orthorhombic TiPd3Al (Cmcm) was studied in r²SCAN, where its optical absorption per unit volume of a small spherical particle in water between 400 and 700 nm equals 14 μm²/μm³ and its optical absorption per unit volume of a small spherical particle in water between 700 and 1350 nm equals 6.2 μm²/μm³.
monoclinic MgPd3Ag (C2/c) was studied in r²SCAN, where its optical absorption per unit volume of a small spherical particle in water between 400 and 700 nm equals 21 μm²/μm³ and its optical absorption per unit volume of a small spherical particle in water between 700 and 1350 nm equals 5.7 μm²/μm³.